{"formula": "Fe₅Sn(PO₄)₆", "sg": "R3", "xc": "r2SCAN+U", "onset of opposite-spin states below the top of the valence band [eV]": 1.07, "fully spin-polarised energy range at the bottom of the conduction band [eV]": 1.03}